Calculated properties

Mg₂Ir₂Ge (space group C2/c), Mössbauer hyperfine parameters of 193Ir | r2SCAN | isomeric shift of iridium referred to Ir metal 1.03 mm/s
Na₃Cd₂IrO₆ (space group C2/m), Mössbauer hyperfine parameters of 193Ir | r2SCAN | isomeric shift of iridium referred to Ir metal -0.09 mm/s
La₃IrAl₃Ge₂ (space group P6̄2m), Mössbauer hyperfine parameters of 193Ir | r2SCAN | isomeric shift of iridium referred to Ir metal 0.72 mm/s
Hf₄IrPd₃ (space group Pm), Mössbauer hyperfine parameters of 193Ir | r2SCAN | isomeric shift of iridium referred to Ir metal 2.24 mm/s
UIrPt₄ (space group F4̄3m), Mössbauer hyperfine parameters of 193Ir | r2SCAN | isomeric shift of iridium referred to Ir metal -0.76 mm/s | nuclear quadrupole splitting of Ir 0.00 mm/s
Zr₃Ru₂IrGa₃ (space group P6̄2m), Mössbauer hyperfine parameters of 193Ir | r2SCAN | isomeric shift of iridium referred to Ir metal 0.63 mm/s
Zr₃IrGa₅ (space group P6̄2m), Mössbauer hyperfine parameters of 193Ir | r2SCAN | isomeric shift of iridium referred to Ir metal 0.68 mm/s
Mg₂IrCu (space group P4/mmm), Mössbauer hyperfine parameters of 193Ir | r2SCAN | isomeric shift of iridium referred to Ir metal -0.26 mm/s
Ba₃Ir₂NbO₉ (space group P6₃/mmc), Mössbauer hyperfine parameters of 193Ir | r2SCAN | isomeric shift of iridium referred to Ir metal -1.48 mm/s
Sc₃Ru₂Ir (space group P4/mmm), Mössbauer hyperfine parameters of 193Ir | r2SCAN | isomeric shift of iridium referred to Ir metal 1.13 mm/s